{"compound": "Al₃P₂Sb", "space_group": "I4̄m2, No. 119", "system": "biaxial ε∥ = +0.8%, (001) plane", "method": "HSE06@PBE", "calculated energy band gap [eV]": 1.65}
{"compound": "TbMn₂Si₂", "space_group": "I4/mmm, No. 139", "method": "r2SCAN", "remark": "4f levels left out", "calculated energy band gap [eV]": 0.00}
{"compound": "rutile GeO2", "space_group": "P42/mnm", "system": "+1.5% biaxial strain in the (001) plane", "method": "HSE03", "calculated energy band gap [eV]": 3.16, "observed": "unstrained GeO2 (rutile, P42/mnm): band gap = 4.68 eV"}
{"compound": "ordered CuIn₀.₅Ga₀.₅O₂", "space_group": "P3̄m1, No. 164", "system": "biaxial ε∥ = -1.2%, (0001) plane", "method": "PBE0", "calculated energy band gap [eV]": 2.47}
{"compound": "Na₄CuAuAs₂", "space_group": "Pmma, No. 51", "method": "HSE06", "calculated energy band gap [eV]": 0.36}
{"compound": "H₅IO₃", "space_group": "C2, No. 5", "method": "r2SCAN+D4", "calculated energy band gap [eV]": 2.80}
{"compound": "Ca₃Mg₄Ge₄", "space_group": "Immm, No. 71", "method": "r2SCAN", "calculated energy band gap [eV]": 0.00}
{"compound": "Li₄Mo₃O₁₁", "space_group": "C2, No. 5", "method": "HSE06", "calculated energy band gap [eV]": 4.97}